r2SCAN+U run on Ba3CoRu2O9 (Cmcm) finished: mean onsite force constant of the barium atoms = 90 N/m, mean onsite force constant of the cobalt atoms = 146 N/m, mean onsite force constant of the ruthenium atoms = 556 N/m, mean onsite force constant of the oxygen atoms = 170 N/m
r2SCAN+rVV10 run on CH4LiN3 (P21/c) finished: mean onsite force constant of the lithium atoms = 78 N/m, mean onsite force constant of the carbon atoms = 863 N/m, mean onsite force constant of the nitrogen atoms = 658 N/m, mean onsite force constant of the hydrogen atoms = 258 N/m
DFT (r2SCAN) run on InPO4 (Pnma) finished: mean onsite force constant of the indium atoms = 268 N/m, mean onsite force constant of the phosphorus atoms = 1002 N/m, mean onsite force constant of the oxygen atoms = 349 N/m
DFT (r2SCAN) run on NbP4O12 (C2/c) finished: mean onsite force constant of the niobium atoms = 445 N/m, mean onsite force constant of the phosphorus atoms = 1017 N/m, mean onsite force constant of the oxygen atoms = 395 N/m
r2SCAN+U run on Mg7FeSi4O16 (P-1) finished: mean onsite force constant of the magnesium atoms = 166 N/m, mean onsite force constant of the iron atoms = 187 N/m, mean onsite force constant of the silicon atoms = 749 N/m, mean onsite force constant of the oxygen atoms = 295 N/m
DFT (r2SCAN) run on DyCo3B2 (P6/mmm) finished: mean onsite force constant of the dysprosium atoms = 151 N/m, mean onsite force constant of the cobalt atoms = 222 N/m, mean onsite force constant of the boron atoms = 171 N/m
DFT (r2SCAN) run on Sc2InSe4 (Cmcm) finished: mean onsite force constant of the scandium atoms = 103 N/m, mean onsite force constant of the indium atoms = 48 N/m, mean onsite force constant of the selenium atoms = 89 N/m
r2SCAN+rVV10 run on KSbS2 (C2/c) finished: mean onsite force constant of the potassium atoms = 37 N/m, mean onsite force constant of the antimony atoms = 147 N/m, mean onsite force constant of the sulfur atoms = 97 N/m
DFT (r2SCAN) run on BaHfN2 (P4/nmm) finished: mean onsite force constant of the barium atoms = 78 N/m, mean onsite force constant of the hafnium atoms = 407 N/m, mean onsite force constant of the nitrogen atoms = 187 N/m
DFT (r2SCAN) run on CaGe(BO3)2 (R-3) finished: mean onsite force constant of the calcium atoms = 125 N/m, mean onsite force constant of the germanium atoms = 439 N/m, mean onsite force constant of the boron atoms = 627 N/m, mean onsite force constant of the oxygen atoms = 361 N/m
DFT (r2SCAN) run on Ba5Dy8Zn4O21 (I4/m) finished: mean onsite force constant of the barium atoms = 101 N/m, mean onsite force constant of the dysprosium atoms = 252 N/m, mean onsite force constant of the zinc atoms = 172 N/m, mean onsite force constant of the oxygen atoms = 145 N/m
DFT (r2SCAN) run on Cu2HgIn2S5 (Cm) finished: mean onsite force constant of the copper atoms = 55 N/m, mean onsite force constant of the mercury atoms = 69 N/m, mean onsite force constant of the indium atoms = 149 N/m, mean onsite force constant of the sulfur atoms = 133 N/m
DFT (r2SCAN) run on NiRuSe4 (P21/c) finished: mean onsite force constant of the nickel atoms = 94 N/m, mean onsite force constant of the ruthenium atoms = 256 N/m, mean onsite force constant of the selenium atoms = 170 N/m
DFT (r2SCAN) run on MgHfNi2Bi2 (I-42d) finished: mean onsite force constant of the magnesium atoms = 67 N/m, mean onsite force constant of the hafnium atoms = 167 N/m, mean onsite force constant of the nickel atoms = 120 N/m, mean onsite force constant of the bismuth atoms = 154 N/m
r2SCAN+rVV10 run on Ag2CdP2S6 (C2/c) finished: mean onsite force constant of the silver atoms = 60 N/m, mean onsite force constant of the cadmium atoms = 74 N/m, mean onsite force constant of the phosphorus atoms = 350 N/m, mean onsite force constant of the sulfur atoms = 155 N/m
DFT (r2SCAN) run on Ba5B4O10F2 (C2/c) finished: mean onsite force constant of the barium atoms = 105 N/m, mean onsite force constant of the boron atoms = 615 N/m, mean onsite force constant of the oxygen atoms = 310 N/m, mean onsite force constant of the fluorine atoms = 58 N/m
r2SCAN+U run on Fe9O10 (P-1) finished: mean onsite force constant of the iron atoms = 166 N/m, mean onsite force constant of the oxygen atoms = 152 N/m
r2SCAN+U run on double perovskite Ba2NiMoO6 (Fm-3m) finished: mean onsite force constant of the barium atoms = 119 N/m, mean onsite force constant of the nickel atoms = 149 N/m, mean onsite force constant of the molybdenum atoms = 555 N/m, mean onsite force constant of the oxygen atoms = 181 N/m
r2SCAN+U run on CuMnO2 (C2/m) finished: mean onsite force constant of the copper atoms = 174 N/m, mean onsite force constant of the manganese atoms = 303 N/m, mean onsite force constant of the oxygen atoms = 227 N/m
DFT (r2SCAN) run on TiCr5Ga2 (P-4m2) finished: mean onsite force constant of the titanium atoms = 136 N/m, mean onsite force constant of the chromium atoms = 119 N/m, mean onsite force constant of the gallium atoms = 139 N/m
DFT (r2SCAN) run on NZP-type KZr2(PO4)3 finished: mean onsite force constant of the potassium atoms = 33 N/m, mean onsite force constant of the zirconium atoms = 398 N/m, mean onsite force constant of the phosphorus atoms = 1018 N/m, mean onsite force constant of the oxygen atoms = 348 N/m
r2SCAN+rVV10 run on Ba(O2)F3 (P-1) finished: mean onsite force constant of the barium atoms = 120 N/m, mean onsite force constant of the oxygen atoms = 476 N/m, mean onsite force constant of the fluorine atoms = 56 N/m
DFT (r2SCAN) run on RuSi4P4 (P1) finished: mean onsite force constant of the ruthenium atoms = 300 N/m, mean onsite force constant of the silicon atoms = 229 N/m, mean onsite force constant of the phosphorus atoms = 236 N/m
DFT (r2SCAN) run on zircon-type TbAsO4 finished: mean onsite force constant of the terbium atoms = 240 N/m, mean onsite force constant of the arsenic atoms = 804 N/m, mean onsite force constant of the oxygen atoms = 270 N/m